Calculated properties

r²SCAN+rVV10 with the gap of HSE06, with independent particles gives orthorhombic AgInTeSe (No. 33) an imaginary part of the film's refractive index at 248 nm of 1.60 and a refractive index n of the film at 248 nm of 2.66.
r²SCAN predicts that monoclinic Fe2Pd5Pt2(001) (No. 12) has a surface energy per unit area of 1.64 J m-2.
r²SCAN gives orthorhombic Sc6Pd5In (No. 71) an average QTAIM charge of Sc of 1.57 e, an average QTAIM charge of Pd of -1.68 e and an average QTAIM charge of In of -1.03 e.
r²SCAN gives tetragonal BaLa8Co4 (No. 87) an absorption cross section per unit volume of a small sphere in water from 400 to 700 nm of 16 μm²/μm³ and an absorption cross section per unit volume of a small sphere in water from 700 to 1350 nm of 5.1 μm²/μm³.
r²SCAN predicts that a-Hf–Sc–Si–O (25.9 at.% Hf, 4.8 at.% Sc, 3.4 at.% Si and 65.9 at.% O) (remark: a learned potential made the glass) has a static relative permittivity εr of 18.119.
GGA-PBEsol predicts that a V(Sb)× center (next to 1 Al and 3 Ga) in trigonal Ga2Al2AsSb3 (No. 156) (simulation box of 32 atoms) has a near-Fermi-level density of states (DOS, window half-width ≈ 0.4 eV) of 0.116 states/eV per atom.
r²SCAN+U predicts that monoclinic CaV3O5 (No. 11) has a first-neighbor distance r(V–O) of 1.95 Å and a first-neighbor distance r(Ca–O) of 2.28 Å.
r²SCAN+rVV10 shifted to the HSE06 gap predicts that LiCeBr5 (C2/c) has a long-wavelength limit of the optical refractive index n∞ of 1.99, an electronic contribution to the dielectric constant of 3.98, a n at 589 nm of 2.26, a long-wavelength refractive-index anisotropy of 0.100, a birefringence (λ = 589 nm) of 0.118 and a direct absorption edge (α = 1 μm⁻¹) of 2.31 eV.
r²SCAN gives trigonal Ca4V2O9 (No. 165) (remark: has imaginary modes) a most negative phonon frequency of -33 1/cm, an ω_max of 775 1/cm and a maximum longitudinal phonon frequency at the Gamma point of 775 1/cm.
rev-vdW-DF2 gives orthorhombic Co3Al2Ge (No. 65) (using the Co3Ga2Ge cell parameters) a magnetic moment per atom of 0.22 μB/atom.
r²SCAN predicts that monoclinic K2Pt(NO2)4Br2 (No. 14) has a phonon contribution to the Helmholtz free energy (T = 50 K) of 82 meV/atom, a phonon contribution to the Helmholtz free energy (T = 100 K) of 79 meV/atom, a phonon contribution to the Helmholtz free energy (T = 200 K) of 63 meV/atom, a phonon contribution to the Helmholtz free energy (T = 298 K) of 40 meV/atom, a phonon contribution to the Helmholtz free energy (T = 600 K) of -65 meV/atom and a phonon contribution to the Helmholtz free energy (T = 1000 K) of -255 meV/atom.
r²SCAN predicts that tetragonal LiYPdGe2(112) (No. 119) has a work function φ of 4.08 eV.
r²SCAN+U predicts that Cs2NiF6 (Fm-3m) has an ω_max of 664 1/cm, a maximum longitudinal phonon frequency at the Gamma point of 664 1/cm, an arithmetic mean of the phonon frequencies of 264 1/cm, a Debye temperature from the mean phonon frequency of 506 K, a maximum phonon gap of 163 1/cm and a zero-point vibrational energy of 49.1 meV/atom.
r²SCAN gives DyNiIn (P-62m) a bulk modulus B of 95 GPa.
r²SCAN+rVV10 predicts that rhombohedral Sc2GeBr2 (No. 166) (T = 300 K) has a 50% thermal conductivity accumulation frequency of 60 1/cm and a 90% thermal conductivity accumulation frequency of 124 1/cm.
r²SCAN+D3(BJ) predicts that trigonal V2Sn3S6Se4 (No. 156) (ε_[11-20] = +2%, uniaxial) has a near-EF spin polarization of 64.30 %, a maximum local spin moment of 1.365 μ_B, a strain energy Es of -1.629 meV/atom and a uniaxial stress (+ tensile, − compressive) of 1.054 GPa.
r²SCAN predicts that scheelite SmVO4 (T = 600 K) has a cubic force at classical thermal amplitudes (% of harmonic) of 20, a four-phonon share of heat-carrying phonon scattering in per cent of 7 and a coherence contribution to lattice thermal conductivity in percent of 14.
r²SCAN+U gives Ba2TaWO6 (Fm-3m) (at 600 K) a cubic force at classical thermal amplitudes (% of harmonic) of 21, a four-phonon share of heat-carrying phonon scattering in per cent of 13 and a coherence contribution to lattice thermal conductivity in percent of 9.
r²SCAN+rVV10 predicts that a-GeSiSeS (atomic ratio Ge:Si:Se:S = 29:30:22:19) (remark: a learned potential made the glass; its conductivities tend to be high) has a minimum thermal conductivity κ_min at room temperature from the Cahill model of 0.50 W/(m K), a Cahill-Pohl minimum thermal conductivity at high temperature of 0.52 W/(m K), a compressional wave velocity of 3.74 km s⁻¹ and a transverse acoustic velocity of 2.15 km s⁻¹.
a learned potential, on slabs that it relaxed and DFT didn't gives CoTeO4 (P21/c) (face: (1 0 0)) a mean surface energy γ of the equilibrium morphology (slabs relaxed by ML force field, not by DFT) of 1.38 J m-2, an area fraction of the dominant facet family in the Wulff shape (MLIP-relaxed slabs, no DFT relaxation) of 16 %, a flatness of the Wulff construction from slabs optimized with a machine-learned interatomic potential and not with DFT of 1.003, an equilibrium crystal shape (ECS) elongation from MLFF-relaxed slabs without DFT relaxation of 1.23, a sphericity Ψ of the Wulff construction from slabs optimized with a machine-learned interatomic potential and not with DFT of 0.96 and a proportion of the equilibrium habit covered by {100} faces, based on MLP-relaxed slabs without DFT re-relaxation of 0.00 %.
r²SCAN+rVV10 predicts that RbTlMoS4 (Cmcm) has a Vzz at the Mo nucleus of 0.14 ×10²¹ V/m², a Mo quadrupolar asymmetry parameter ηQ of 0.16, a size of the Mo NMR quadrupolar coupling CQ of 0.075 MHz and a frequency of the uppermost Mo NQR line of 0.022 MHz.
r²SCAN+rVV10 predicts that the Ag(111)–SrMoO3(110) (cubic perovskite type) interface has an ideal work of separation (W_sep) of 1.06 J m-2, an effective work of adhesion min(W_sep, 2γ_metal) of 1.06 J m-2, a Young's contact angle of 98 ° and a metal–substrate distance of 2.16 Å.
HSE06 + SOC gives free carriers (electrons) in rhombohedral PbMgF6 (No. 148) a Seebeck coefficient at 600 K and a carrier concentration of 1e+18 cm⁻³ of -559 μV K⁻¹, a Seebeck coefficient at 600 K and a carrier concentration of 1e+19 cm⁻³ of -362 μV K⁻¹, a Seebeck coefficient at 600 K and a carrier concentration of 1e+20 cm⁻³ of -177 μV K⁻¹ and a Seebeck coefficient at 600 K and a carrier concentration of 1e+21 cm⁻³ of -52 μV K⁻¹.
r²SCAN predicts that epsilon-FeSi has an elongation of the equilibrium crystal habit of 1, a flatness of the minimum-surface-energy crystal shape of 1, an area-weighted mean surface energy from the Wulff construction of 2.142 J m-2, a 5 nm particle formation energy of -0.092 eV/atom and a sphericity Ψ of the equilibrium particle shape of 0.97.